DFT results

Crystal & Symmetry & Functional & in-plane strain for the best match to the Si(001) substrate without symmetry breaking [%] & Minimum matching area on Si(001) within 2% lattice mismatch [Å²] & Epitaxial strain on Si(001) (best simple symmetry-preserving lattice match) [%] & ε_misfit on Si(001) (best simple lattice match) [%] \\
\hline
BeZnGa4SnGeP8 & P-421m & r2SCAN meta-GGA & 0.0 & 30 & 0.0 & 0.0 \\